| Formula | Symmetry | Functional | Result |
|---|---|---|---|
| Na2Ni(SeO4)2·2H2O | P-1, #2 | r2SCAN+U | stiffness coefficient c24 4.4 GPa; stiffness coefficient c25 1.5 GPa; stiffness coefficient c26 7.6 GPa; stiffness coefficient c34 10.1 GPa; stiffness coefficient c35 -2.2 GPa; stiffness coefficient c36 -1.9 GPa |
| YbLiSb | Pnma, #62 | r²SCAN | stiffness coefficient c11 79.1 GPa; stiffness coefficient c12 25.6 GPa; stiffness coefficient c13 11.0 GPa; stiffness coefficient c22 92.4 GPa; stiffness coefficient c23 34.9 GPa; stiffness coefficient c33 60.1 GPa |
| CuPt2B | Cmcm, #63 | r²SCAN | stiffness coefficient c11 284 GPa; stiffness coefficient c12 229 GPa; stiffness coefficient c13 155 GPa; stiffness coefficient c22 246 GPa; stiffness coefficient c23 186 GPa; stiffness coefficient c33 463 GPa |
| Sn2AgSr2 | C2/m, #12 | r²SCAN | stiffness coefficient c11 71.3 GPa; stiffness coefficient c12 25.1 GPa; stiffness coefficient c13 19.7 GPa; stiffness coefficient c22 83.9 GPa; stiffness coefficient c23 27.3 GPa; stiffness coefficient c33 72.9 GPa |
| Ba2Na3B6O12F | P6_3/m, #176 | r²SCAN | stiffness coefficient c11 116 GPa; stiffness coefficient c12 45.8 GPa; stiffness coefficient c13 30.6 GPa; stiffness coefficient c33 77.6 GPa; stiffness coefficient c44 7.8 GPa |
| Y3CaSr3Se8 | R-3m, #166 | r2SCAN+rVV10 | stiffness coefficient c11 102 GPa; stiffness coefficient c12 28.0 GPa; stiffness coefficient c13 37.1 GPa; stiffness coefficient c33 85.9 GPa; stiffness coefficient c44 43.8 GPa; stiffness coefficient c14 -16.0 GPa |
| WF6 | Pnma, #62 | r2SCAN+rVV10 | stiffness coefficient c44 8.7 GPa; stiffness coefficient c55 7.8 GPa; stiffness coefficient c66 9.2 GPa |
| BeHgTe2 | Cm, #8 | r2SCAN+rVV10 and r2SCAN | stiffness coefficient c46 6.4 GPa |
| Ga6Ni4Sr | P-6m2, #187 | r²SCAN | stiffness coefficient c11 180 GPa; stiffness coefficient c12 77.9 GPa; stiffness coefficient c13 75.5 GPa; stiffness coefficient c33 196 GPa; stiffness coefficient c44 55.8 GPa |
| AlZn2La | Cmcm, #63 | r²SCAN | stiffness coefficient c11 143 GPa; stiffness coefficient c12 33.9 GPa; stiffness coefficient c13 53.3 GPa; stiffness coefficient c22 158 GPa; stiffness coefficient c23 17.8 GPa; stiffness coefficient c33 120 GPa |
| C9H14O3 | P-1, #2 | r2SCAN+rVV10 | stiffness coefficient c45 -0.2 GPa; stiffness coefficient c46 -0.7 GPa; stiffness coefficient c56 -2.3 GPa |
| Ag2PdBa2 | C2/m, #12 | r²SCAN | stiffness coefficient c46 0.4 GPa |
| Ga2RhZr | Cmcm, #63 | r²SCAN | stiffness coefficient c11 236 GPa; stiffness coefficient c12 107 GPa; stiffness coefficient c13 139 GPa; stiffness coefficient c22 257 GPa; stiffness coefficient c23 94.2 GPa; stiffness coefficient c33 202 GPa |
| TaCo2Sr3O9 | C2, #5 | r2SCAN+U and HSE06 | stiffness coefficient c46 -16.3 GPa |
| SnAlInF6 | Cm, #8 | r2SCAN+rVV10 | stiffness coefficient c11 72.6 GPa; stiffness coefficient c12 47.1 GPa; stiffness coefficient c13 10.8 GPa; stiffness coefficient c22 40.9 GPa; stiffness coefficient c23 17.0 GPa; stiffness coefficient c33 24.4 GPa |
| La2H4Se | R-3m, #166 | r²SCAN | stiffness coefficient c11 153 GPa; stiffness coefficient c12 42.2 GPa; stiffness coefficient c13 30.1 GPa; stiffness coefficient c33 136 GPa; stiffness coefficient c44 33.2 GPa; stiffness coefficient c14 2.4 GPa |
| Cu5Ge | C2/m, #12 | r²SCAN | stiffness coefficient c46 1.7 GPa |
| CaCuP2O7 | P-1 | r²SCAN | stiffness coefficient c11 184 GPa; stiffness coefficient c12 88.8 GPa; stiffness coefficient c13 48.5 GPa; stiffness coefficient c22 196 GPa; stiffness coefficient c23 54.1 GPa; stiffness coefficient c33 100 GPa |
| Sr2ZrSnO6 | Fm-3m | r²SCAN | stiffness coefficient c11 328 GPa; stiffness coefficient c12 87.5 GPa; stiffness coefficient c44 84.6 GPa |
| Mg4Pd2In5 | P2/m | r²SCAN | stiffness coefficient c46 3.0 GPa |
| La3Ni2Ge4 | C2/m | r²SCAN | stiffness coefficient c44 46.4 GPa; stiffness coefficient c55 51.1 GPa; stiffness coefficient c66 46.9 GPa; stiffness coefficient c15 -9.4 GPa; stiffness coefficient c25 -10.0 GPa; stiffness coefficient c35 -11.9 GPa |
| Sc6As5Se | C2/m | r²SCAN | stiffness coefficient c46 16.3 GPa |
| InTa3C | Cmcm, #63 | r²SCAN | stiffness coefficient c44 68.4 GPa; stiffness coefficient c55 55.4 GPa; stiffness coefficient c66 121 GPa |
| Na2ZnSi2O6 | C2/c | r²SCAN | stiffness coefficient c11 108 GPa; stiffness coefficient c12 55.2 GPa; stiffness coefficient c13 59.8 GPa; stiffness coefficient c22 125 GPa; stiffness coefficient c23 51.9 GPa; stiffness coefficient c33 148 GPa |